With r2SCAN, we obtain for Y6Au2C in P21/c a Drude plasma energy ħΩ_p of 1.58 eV, a √⟨v_F²⟩ of 1.44 ×10⁵ m/s, a ρ0 × λ of 31.6 ×10⁻¹⁶ Ω m², a lowest plasma frequency ωp of 1.37 eV, a ħω_p (max) of 1.75 eV and a ρλ along the most favorable axis of 25.5 ×10⁻¹⁶ Ω m². With r²SCAN+rVV10, we obtain for amorphous Al54K25Si16Sr5 oxide (remark: a learned potential made the glass) a cv (harmonic, 100 K) of 0.307 J g⁻¹ K⁻¹, a cv (harmonic, 150 K) of 0.445 J g⁻¹ K⁻¹, a cv (harmonic, 200 K) of 0.558 J g⁻¹ K⁻¹, a cv (harmonic, 250 K) of 0.650 J g⁻¹ K⁻¹, a cv (harmonic, 300 K) of 0.724 J g⁻¹ K⁻¹ and a cv (harmonic, 400 K) of 0.829 J g⁻¹ K⁻¹. Calculations on Ru(0001) deposited on ZnGa2O4(001) (spinel type) with r²SCAN+rVV10 (remark: this method failed a lab check: a work of adhesion's change between two substrates) yield a work of separation (WoS) of 1.54 J m-2, a Wad (capped at 2γ_metal) of 1.54 J m-2 and an equilibrium contact angle of 122 °. Calculations on Ni3Te2Se4 in C2/m with r2SCAN yield an atomic volume of 19.6 Å³/atom. With HSE06, we obtain for a Ga_i-In_Ga pair in GaN (remark: shallow levels aren't counted) a maximum stable charge of 3 e. Calculations on Ba7Ca2Mn3Cr2O20 in C2/m with r²SCAN+U yield a single-crystal elastic constant C11 of 161 GPa, a single-crystal elastic constant C12 of 61.6 GPa, a single-crystal elastic constant C13 of 53.1 GPa, a single-crystal elastic constant C22 of 160 GPa, a single-crystal elastic constant C23 of 53.8 GPa and a single-crystal elastic constant C33 of 204 GPa. With r2SCAN, we obtain for Sc2Co in I4/mcm a reflectance (λ = 450 nm) of 50 %, a reflectance (λ = 550 nm) of 53 %, a reflectance (λ = 633 nm) of 55 % and a reflectance (λ = 650 nm) of 55 %. Calculations on Mg3BeN2O in P4/mmm with r2SCAN yield a calculated density of 2.923 g/cc, an average nearest-neighbor distance ⟨dNN⟩ of 1.829 Å, an a-axis lattice constant of 3.076 Å, a c-axis length of 7.559 Å and a mean radius of the first coordination shell around the magnesium site of 2.171 Å. Calculations on Li7(NH)3(NH2) in Pna21 with r2SCAN yield an atomic volume of 8.0 Å³/atom. With r²SCAN with HSE06's shift, we obtain for amorphous Si60Na22Sr11Y7 oxide (remark: a learned potential made the glass) a calculated Tauc bandgap Eg of 6.203 eV and a n(633 nm) of 1.558. Calculations on Ca2Ni3Rh in R-3m with r2SCAN yield a real part of the dielectric constant at a wavelength of 633 nm of -7.5 and an imaginary part of the dielectric constant at a wavelength of 633 nm of 16. Calculations on V_O in Ca2Ge3O8 in C2/m (site 8j at 0.1 0.22 0.89) with r²SCAN with HSE06 band edges (remark: further charges may be stable) yield a no-phonon line energy for hole trapping by the defect in charge state 0 of 2.69 eV, a Franck–Condon shift for hole capture at charge 0 of 1.44 eV, a mean phonon energy Eph for capture of a hole by the 0 charge state of 47 meV, a lower-bound estimate of the Huang–Rhys parameter S for hole trapping in charge state 0 of 30.6, a classical NMP hole-capture barrier (initial charge state 0) of 0.27 eV and a peak emission energy Eem for hole capture at charge 0 (if radiative) of 1.25 eV. Calculations on PaOI2 in R3m with r²SCAN+rVV10 yield a net magnetic moment μ of 0.25 μ_B/atom. With r²SCAN+U, we obtain for K2Co(H2P2O7)2·2H2O in P-1 an isochoric specific heat capacity (298 K) of 0.809 J g⁻¹ K⁻¹. Calculations on Rb2U2SnTe6 in C2/m with r²SCAN+rVV10 yield an energy above the convex hull of 25 meV atom⁻¹, an E_coh per atom of 3.91 eV per atom, a calculated density of 5.69 g/cc and a formation enthalpy with spin-orbit coupling of -0.979 eV per atom. Calculations on ordered CaSe0.25S0.75 in P4/mmm with r²SCAN+SOC yield a SO split-off energy of 0.21 eV, a hole-band spin splitting of 0.00 meV, a valence-band spin-splitting strength αv of 0.00 eV Å, an energy separation of the spin-split conduction bands of 0.00 meV and a linear spin-splitting coefficient of the conduction band of 0.00 eV Å. With r2SCAN, we obtain for cubic FeSe2 an energy above the convex hull of 52 meV atom⁻¹, an E_coh per atom of 3.51 eV per atom and a calculated density of 7.39 g/cc. When it is measured, the density is 7.34 g/cm³ (dzharkenite, pyrite type, from X-ray cell). With r2SCAN, we obtain for a P_Si-P_Si pair in Si a (2+/+) CTL above the VBM of 0.12 eV and a (+/0) CTL above the VBM of 0.44 eV. Calculations on Na3PuO4(OH)2 in Fdd2 with r²SCAN shifted to the HSE06 gap yield a photon energy hν at the 1 per micron onset of direct absorption of 3.85 eV, a calculated absorption edge offset above Eg of 0.24 eV, a photon energy hν at the 10 per micron onset of direct absorption of 4.06 eV, an α at 589 nm (direct transitions only) of 0.00 per μm and an ideal solar cell efficiency for a 0.5 μm thick absorber with direct absorption only of 0.2 %. Calculations on Sr3Si2As4 in C2/c with r²SCAN+SOC (remark: The undoped crystal's own electrons and holes change the coefficient by 10 μV/K or more up to 10¹⁸ per cm³ at 900 K, and the second set's often at heavier doping and lower temperature too. Those values hang on the gap, and on giving electrons and holes the same relaxation time. r2SCAN usually makes a gap too narrow. HSE06 gives these bands a gap of 1.47 eV) yield an undoped electrical conductivity over relaxation time along the best-conducting direction at 600 K of 9e-05 ×10¹⁸ per Ω m s, an undoped electrical conductivity over relaxation time along the best-conducting direction at 900 K of 0.0086 ×10¹⁸ per Ω m s, a relaxation-time-normalized conductivity at 600 K (undoped, second-highest principal value) of 7.4e-05 ×10¹⁸ per Ω m s, a relaxation-time-normalized conductivity at 900 K (undoped, second-highest principal value) of 0.0072 ×10¹⁸ per Ω m s, a smallest eigenvalue of the σ/τ tensor at zero doping and 600 K of 3.8e-05 ×10¹⁸ per Ω m s and a smallest eigenvalue of the σ/τ tensor at zero doping and 900 K of 0.0036 ×10¹⁸ per Ω m s. Calculations on electrons in CaZnSbF in P4/nmm with r²SCAN+SOC (remark: The undoped crystal's own electrons and holes change the coefficient by 10 μV/K or more up to 10¹⁸ per cm³ at 600 K and up to 10¹⁹ at 900 K, and the second set's often at heavier doping and lower temperature too. Those values hang on the gap, and on giving electrons and holes the same relaxation time. r2SCAN usually makes a gap too narrow. HSE06 gives these bands a gap of 0.76 eV) yield a thermopower at 900 K for a doping level of 1e+18 cm⁻³ of -73 μV/K, a thermopower at 900 K for a doping level of 1e+19 cm⁻³ of -181 μV/K and a thermopower at 900 K for a doping level of 1e+20 cm⁻³ of -116 μV/K. Calculations on Cd_Sn in Ti5Sn3 in P63/mcm (1 in 12) with LDA (remark: doubtful: it includes the strain energy of another functional's geometry) yield a substitution energy E_sub of 1.37 eV. Calculations on Zr6IrP2 in P-62m with r2SCAN yield a real part of the dielectric constant at a wavelength of 633 nm of -2.4 and an imaginary part of the dielectric constant at a wavelength of 633 nm of 24. With PBEsol, we obtain for In2GaAlSb2As2 in Cm (-0.8% uniaxial strain along [001]) an atomic volume of 28.3 Å³/atom.